First-principles data

vanadium silicide (V2Si) (P63/mmc); GGA-PBEsol; cell volume V (6 atoms): 75.97 Å³
strontium cadmium oxide (Sr2CdO3) (Immm); mBEEF; unit-cell volume (12 atoms): 201.4 Å³
Pb3Te4 (R-3m); r2SCAN+rVV10; unit cell volume (hexagonal axes): 712.1 Å³; number of formula units Z: 3; volume per atom: 33.91 Å³
intermetallic SrAgLaIn (P4mm); LAK; unit cell volume: 129.9 Å³; number of atoms in the cell: 4
Ca4MgS4Te (Immm); SevenNet-0 (machine-learned potential); volume of the unit cell: 479.5 Å³; number of formula units Z: 2
sodium barium titanium oxide (Na6BaTi8O20) (R-3); r2SCAN+U; cell volume V (hexagonal axes, 105 atoms): 1260 Å³; volume per atom: 12.00 Å³
niobium platinum selenide (NbPtSe4) (P2/m); vdW-DF-cx; volume of the conventional unit cell (Z = 1): 133.5 Å³
Zr3O (R-3c); HSE; volume of the conventional unit cell (hexagonal axes, 24 atoms): 428.0 Å³
palladium lead phosphide (Pd3Pb2P) (Cmc21); r²SCAN; cell volume: 466.3 Å³; number of atoms in the cell: 24
GeLi2Te4Zn (I-4); HSE; unit-cell volume (16 atoms): 479.1 Å³
tantalum cobalt silicide (Ta2CoSi2) (C2/m); r²SCAN; conventional cell volume (20 atoms): 278.6 Å³
Sb2OSe2 (C2/m); r2SCAN+rVV10; unit cell volume: 478.2 Å³; number of formula units Z: 4
titanium niobium cobalt silicide (TiNbCo2Si2) (P21/m); GGA-PBE; unit cell volume: 158.6 Å³; number of atoms in the cell: 12
intermetallic BaAu3 (R-3m); GGA-PBEsol; volume of the conventional unit cell (hexagonal axes, Z = 3): 304.6 Å³
lithium chromium molybdenum oxide (LiCrMoO4) (C2/c); r2SCAN+U; conventional cell volume: 307.7 Å³; number of formula units Z: 4; volume per atom: 10.99 Å³
Al (Fm-3m); TPSS; unit cell volume (4 atoms): 64.43 Å³
calcium zinc oxide (CaZnO2) (P3m1); SevenNet-0 (machine-learned potential); unit cell volume: 60.62 Å³; number of atoms in the cell: 4
KSSbSe2 (P21); r2SCAN+rVV10; unit cell volume: 320.4 Å³; number of formula units Z: 2
cesium rubidium copper hydride (CsRbCu2H4) (F-43m); PET-OMat-S (machine-learned potential); cell volume (32 atoms): 505.3 Å³
Sr5Fe6O8N4 (C2); r²SCAN; unit cell volume (Z = 2): 718.5 Å³; volume per atom: 15.62 Å³
calcium iridium silicide (CaIrSi2) (Cmcm); r²SCAN; unit cell volume: 291.5 Å³; number of formula units Z: 4; volume per atom: 18.22 Å³
lutetium thallium carbide (Lu3TlC) (Pm-3m); PET-MAD-S 1.6 (machine-learned potential); cell volume V: 106.8 Å³; number of atoms in the cell: 5
scandium nickel platinum arsenide (Sc2NiPtAs2) (Pm); r²SCAN; conventional cell volume (Z = 4): 426.0 Å³
intermetallic Mn4Pt5Ni7 (Cmm2); PET-OMat-S (machine-learned potential); unit cell volume (Z = 2): 413.7 Å³; volume per atom: 12.93 Å³
Cs2SnH2F4 (C2/m); r2SCAN+rVV10; volume of the conventional unit cell: 331.2 Å³; number of formula units Z: 2
BNbO4 (I41/a); r²SCAN; cell volume: 196.1 Å³; number of atoms in the cell: 24
scandium copper carbide (Sc2Cu2C) (R-3m); PET-OMat-S (machine-learned potential); conventional cell volume (hexagonal axes, Z = 3): 234.1 Å³
zirconium platinum sulfide (Zr3PtS8) (R-3m); PET-OMat-S (machine-learned potential); unit cell volume (hexagonal axes): 815.8 Å³; number of atoms in the cell: 36
MgHg3O2S2 (C2); GGA-PBEsol; conventional cell volume (16 atoms): 317.3 Å³; volume per atom: 19.83 Å³
Cd4Te2SSe (Cm); GGA-PBEsol; unit-cell volume: 482.9 Å³; number of atoms in the cell: 16
GeRb2S3 (C2/m); r²SCAN; volume of the conventional unit cell: 745.2 Å³; number of atoms in the cell: 24
potassium platinum selenide (KPt2Se3) (R-3m); GGA-PBE; cell volume V (hexagonal axes, 36 atoms): 968.0 Å³